1. Pd3Ag (Imm2): DFT-r2SCAN bare Drude plasma energy 5.18 eV, smallest eigenvalue of the unscreened plasma frequency tensor 4.83 eV, first (lowest) plasmon energy 7.53 eV, plasmonic figure of merit −ε′/ε″ at 633 nm 0.52, absorptance averaged over the solar spectrum in the opaque limit 33 %, light transmittance τv of a 10 nm layer 26 %
2. PdHg4 (Im-3m): DFT-r2SCAN bare Drude plasma energy 4.11 eV, first (lowest) plasmon energy 8.65 eV, plasmonic figure of merit −ε′/ε″ at 633 nm 1.1, absorptance averaged over the solar spectrum in the opaque limit 34 %, light transmittance τv of a 10 nm layer 38 %, average interband dielectric loss factor ε″ over the 800–2500 nm band 47
3. orthorhombic Rh2NiGe (Fmmm): DFT-r2SCAN bare Drude plasma energy 3.43 eV, smallest eigenvalue of the unscreened plasma frequency tensor 3.08 eV, first (lowest) plasmon energy 17.40 eV, plasmonic figure of merit −ε′/ε″ at 633 nm 0.03, absorptance averaged over the solar spectrum in the opaque limit 39 %, light transmittance τv of a 10 nm layer 17 %
4. orthorhombic Ti3PdC (Cmcm): DFT-r2SCAN bare Drude plasma energy 2.61 eV, smallest eigenvalue of the unscreened plasma frequency tensor 1.71 eV, first (lowest) plasmon energy 14.00 eV, plasmonic figure of merit −ε′/ε″ at 633 nm 0.17, absorptance averaged over the solar spectrum in the opaque limit 43 %, light transmittance τv of a 10 nm layer 30 %